Simulation summary

We ran r²SCAN on Li$_{2}$SrB$_{14}$ (space group No. 127) and found that its volume of the conventional unit cell is 310.8 Å³ and its number of formula units Z is 2.
When TiCu2Al (space group P4/mmm) is calculated with r²SCAN, the volume of the conventional unit cell is 54.28 Å³ and the number of atoms in the cell is 4.